Computed values

Crystal  Space group  System  Method  Result
hexagonal Ga2La  P6/mmm, #191  with the lattice vectors of YGa2  r2SCAN meta-GGA  density of electronic states g(E) within roughly 0.2 eV on either side of the Fermi level 0.521 states/eV per atom; mean Fermi velocity ⟨v_F⟩ 4.713 10⁵ m/s
tetragonal W2Ti  I4/mmm, #139  -  r2SCAN meta-GGA  density of electronic states g(E) within roughly 0.2 eV on either side of the Fermi level 0.934 states/eV per atom; mean Fermi velocity ⟨v_F⟩ 4.404 10⁵ m/s; G_H 47.57 GPa; E_VRH 133.2 GPa; elastic stiffness coefficient c11 341.9 GPa; elastic stiffness coefficient c12 166.0 GPa
orthorhombic VTiSiGe  Cmm2, #35  with the lattice vectors of TiNbSiGe  r2SCAN meta-GGA  density of electronic states g(E) within roughly 0.2 eV on either side of the Fermi level 0.651 states/eV per atom; mean Fermi velocity ⟨v_F⟩ 3.204 10⁵ m/s; unscreened plasma energy averaged over polarisation directions 4.170 eV; direction-averaged ρλ 11.67 10⁻¹⁶ Ω m²
tetragonal AgAl3  P4/mmm, #123  -  DFT (PBEsol)  density of electronic states g(E) within roughly 0.2 eV on either side of the Fermi level 0.309 states/eV per atom; mean Fermi velocity ⟨v_F⟩ 11.08 10⁵ m/s; G_H 43.03 GPa; E_VRH 111.9 GPa; elastic stiffness coefficient c11 167.5 GPa; elastic stiffness coefficient c12 57.54 GPa